First-principles data

Calculations on tetragonal MoGeSi (space group No. 129) with PBEsol, harmonic, at constant volume yield a harmonic heat capacity at 298 K by PBEsol of 65.1 J/(mol K). Calculations on tetragonal ordered LiI₀.₅Cl₀.₅ (space group No. 115) with PBEsol, harmonic, at constant volume yield a harmonic heat capacity at 298 K by PBEsol of 45.4 J/(mol K). Calculations on trigonal Li₅NiCuSi₂ (space group No. 156) with PBEsol, harmonic, at constant volume yield a harmonic heat capacity at 298 K by PBEsol of 188.1 J/(mol K). With PBEsol, harmonic, at constant volume, we obtain for Lu2ZrO4(SeO4) (space group I-4) a harmonic heat capacity at 298 K by PBEsol of 227 J/(mol K). Calculations on cubic ZnIn₂S₄ (space group No. 227) with PBEsol, harmonic, at constant volume yield a harmonic heat capacity at 298 K by PBEsol of 160.3 J/(mol K). With PBEsol, harmonic, at constant volume, we obtain for tetragonal LiSmSiO₄ (space group No. 82) a harmonic heat capacity at 298 K by PBEsol of 119.7 J/(mol K). With PBEsol, harmonic, at constant volume, we obtain for cubic NaHgBi (space group No. 216) a harmonic heat capacity at 298 K by PBEsol of 73.2 J/(mol K). Calculations on tetragonal BaMg₄GeSb₂ (space group No. 123) (element: Ba) with PBEsol, harmonic, at constant volume yield a harmonic heat capacity at 298 K by PBEsol of 188.8 J/(mol K). With PBEsol, harmonic, at constant volume, we obtain for Ba4Bi2O (space group I4mm) (element: Ba) a harmonic heat capacity at 298 K by PBEsol of 170.1 J/(mol K). With PBEsol, harmonic, at constant volume, we obtain for orthorhombic HfOsP (space group No. 62) a harmonic heat capacity at 298 K by PBEsol of 68.1 J/(mol K). Calculations on triclinic BaBeSi₂Te₆ (space group No. 1) (element: Ba) with PBEsol, harmonic, at constant volume yield a harmonic heat capacity at 298 K by PBEsol of 229 J/(mol K). With PBEsol, harmonic, at constant volume, we obtain for tetragonal TbZnSbO (space group No. 129) a harmonic heat capacity at 298 K by PBEsol of 91.2 J/(mol K). With PBEsol, harmonic, at constant volume, we obtain for Cs8Hf4AsF21 (space group P3m1) a harmonic heat capacity at 298 K by PBEsol of 765 J/(mol K). Calculations on hexagonal Ba₃SnO (space group No. 176) (element: Ba) with PBEsol, harmonic, at constant volume yield a harmonic heat capacity at 298 K by PBEsol of 121.0 J/(mol K). In experiments on ZrN (Fm-3m), the heat capacity is 40.4 J/(mol K) (B1, 298 K). Calculations on rock-salt ZrN (space group No. 225) with PBEsol, harmonic, at constant volume yield a harmonic heat capacity at 298 K by PBEsol of 39.2 J/(mol K). With PBEsol, harmonic, at constant volume, we obtain for monoclinic Li₂Ni₂CoO₅ (space group No. 12) a harmonic heat capacity at 298 K by PBEsol of 196 J/(mol K).